Simulation summary

1. C₅H₆ClN₃ (#14): r²SCAN+rVV10 shifted to the HSE06 gap static refractive index n(0) 1.77, electronic dielectric constant 3.12, index of refraction n for 589 nm light 1.81, Δn(λ → ∞) 0.409, optical birefringence at 589 nm 0.455, ν_d 24
2. ordered Cd₀.₁₂₅Zn₀.₈₇₅Se (#216), selenium on the cadmium site: DD-RSH-CAM charge-state transition level (2−/−) referenced to the VBM 2.34 eV, charge-state transition level (2−/−) under the CBM 0.48 eV